Computed values

formula  symmetry  method  electron density-of-states effective mass [m0]  effective DOS Nc (T = 300 K) [cm⁻³]  energy separation to the next conduction band of the same spin [eV]  energy distance to the bottom of the conduction band of opposite spin [eV]  mh [m0]  hole density-of-states effective mass [m0]
Fr2LiCmBr6  Fm-3m, cubic  r2SCAN+rVV10  18  1.9e+21  0.12  0.96  1.8  5.2